Simulation summary

r2SCAN+rVV10 run on monoclinic GaSn2Br5 (P21/c, No. 14) finished: unit-cell volume = 973.1 Å³, number of atoms in the cell = 32, volume per atom = 30.41 Å³
r2SCAN meta-GGA run on V2MoRu (Fm-3m) finished: unit-cell volume = 221.0 Å³, number of atoms in the cell = 16
GAM run on InBiTe2 (Cm) finished: cell volume = 329.1 Å³, number of formula units Z = 2
r2SCAN meta-GGA run on SmGaSb2 (C2221) finished: cell volume V (Z = 4) = 419.4 Å³
r2SCAN meta-GGA run on hexagonal K6ZnSe4 (P63mc, No. 186) finished: volume of the conventional unit cell (22 atoms) = 710.6 Å³
DFT (PBEsol) run on monoclinic Y4CNS2 (P2/m, No. 10) finished: cell volume V (Z = 1) = 141.8 Å³
DFT (PBE) run on rhombohedral LiGa2SbO6 (R3, No. 146) finished: unit cell volume (hexagonal axes) = 314.1 Å³, number of formula units Z = 3, volume per atom = 10.47 Å³
r2SCAN meta-GGA run on monoclinic Cu3Ag (C2/c, No. 15) finished: cell volume = 207.7 Å³, number of atoms in the cell = 16, volume per atom = 12.98 Å³
SevenNet-0 (machine-learned potential) run on cubic NbCo2Ti (Fm-3m, No. 225) finished: unit-cell volume (Z = 4) = 222.7 Å³, volume per atom = 13.92 Å³
SCAN run on tetragonal ThOSe (P4/nmm, No. 129) finished: cell volume = 114.7 Å³, number of formula units Z = 2
r2SCAN+D3(BJ)-ATM+SOC run on monoclinic Hf2SnS4TeSe (Cm, No. 8) finished: cell volume = 464.0 Å³, number of formula units Z = 2
DFT (PBEsol) run on Fe3Co2Cu7 (P-4m2) finished: conventional cell volume (Z = 1) = 134.9 Å³